{"compound": "langasite-type La3Ga5SnO14", "system": "N(O), Wyckoff site 6g, x = 0.08, y = 0.23, z = 0.76", "method": "r2SCAN with HSE06 band edges", "remark": "By its imaginary polar vibration the perfect crystal would distort at 0 K, and these numbers are for the undistorted form", "number of unpaired spins in charge state +3": 0.00, "number of unpaired spins in charge state +2": 1, "number of unpaired spins in charge state +1": 0.00, "number of unpaired spins in charge state 0": 1, "number of unpaired spins in charge state -1": 0.00}
{"compound": "WMo2N6", "space_group": "P1", "method": "r2SCAN meta-GGA", "mean atomic volume [A^3/atom]": 14.4}
{"compound": "NiB(010)/Ba2ZnAs2(010) stack", "method": "r2SCAN+rVV10", "remark": "this method failed a lab check: work of separation", "interfacial work of separation [J/m²]": 1.08}
{"compound": "BaMnMoO6", "space_group": "P312", "method": "r2SCAN+U", "electron effective mass m* [m0]": 3.80}
{"compound": "A15 Mo3Ir", "system": "(211) surface", "method": "DFT (PBEsol)", "WF [eV]": 4.58}
{"compound": "Nb4SnB3", "space_group": "P63/mmc", "method": "r2SCAN meta-GGA", "unscreened Drude plasma energy [eV]": 3.62, "unscreened plasma energy (minimum over polarisation directions) [eV]": 2.66, "first (lowest) plasmon energy [eV]": 19.93, "solar absorptivity of the opaque material [%]": 47, "visible light transmission (VLT) through a 10 nm film [%]": 19, "hyperbolic window width [eV]": 0.00}
{"compound": "Sc5SbSe5", "system": "(100) surface slab, roughly 12 angstroms thick, using the ordered phase's crystallographic axes, outermost scandium atoms replaced by indium", "method": "vdW-DF2", "DOS within ~0.2 eV of E_F [states/eV per atom]": 0.191}
{"compound": "ordered LiTa0.5Nb0.5IrAl", "space_group": "P-4m2", "method": "r2SCAN meta-GGA", "mean atomic volume [A^3/atom]": 14.4}
{"compound": "La6RuIrPt2", "space_group": "R3", "method": "r2SCAN meta-GGA", "average La Bader charge [e]": 1.25, "average Ru Bader charge [e]": -1.83, "average Ir Bader charge [e]": -1.97, "average Pt Bader charge [e]": -1.85}
{"compound": "InS", "space_group": "P63/mmc", "method": "phonons at Γ and the response to a field (r2SCAN+rVV10)", "ε_static as supplied to AMSET": 8.6, "effective phonon energy for polar optical scattering [meV]": 38}
{"compound": "RbYO2", "space_group": "P63/mmc", "method": "HSE06 hybrid DFT", "computed electronic band gap [eV]": 5.41}
{"compound": "Y4MgS5", "space_group": "I4/m", "method": "r2SCAN meta-GGA", "real part of the relative permittivity at 633 nm": -5.8, "imaginary permittivity ε″ at 633 nm": 3.7}